Simulation summary

Task: estimate the DFT (r2SCAN) result for PtZnSi (space group Pnma, orthorhombic).
Answer: V_zz(Zn) 1.91 ×10²¹ V/m², asymmetry parameter of the electric field gradient at Zn 0.74, Zn NQCC (absolute value) 5.63 MHz, highest NQR transition frequency for Zn 1.55 MHz, V_zz(Si) -2.17 ×10²¹ V/m² and asymmetry parameter of the electric field gradient at Si 0.55